Simulation summary

HSE run on CaMgSn intermetallic [P4/nmm, no. 129] finished: calculated bandgap = 0.15 eV
PBE+D3(BJ) run on BiSbTe3 [Cm], sheet, 2 layers finished: cleaving energy = 0.46 J m-2
r²SCAN run on hexagonal V2N finished: magnetization M = 0.00 μB per atom
GGA-PBEsol run on zinc-blende ZnS [F-43m, no. 216], +3% axial strain in the [001] direction finished: minimum optical phonon frequency ω_min at the Γ point (imaginary modes negative) = 274.5 cm⁻¹, average lattice thermal conductivity at 300 K = 38.01 W m-1 K-1, lattice contribution to the thermal conductivity normal to the c axis at 300 K = 37.27 W m-1 K-1, c-axis κ_lat at 300 K = 39.49 W m-1 K-1, orientation-averaged phonon thermal conductivity at 300 K for isotopically pure material = 43.36 W m-1 K-1 [observed: ZnS (cubic, F-43m): thermal conductivity 27 W/(m K) (single crystal, undoped); unstrained ZnS (cubic, F-43m): thermal conductivity 0.27 W/(cm K) (300 K); unstrained ZnS (zincblende, F-43m): thermal conductivity 26.4 W/(m K) (273 K, mineral)]